Calculated properties

We ran r²SCAN with HSE06's shift on 64.9Ta$_2$O$_5$-15.3Ga$_2$O$_3$-19.8HfO$_2$ glass (mol%) (remark: a learned potential made the glass) and found that its theoretical Tauc band gap is 4.740 eV and its refractive index at 633 nm is 2.042.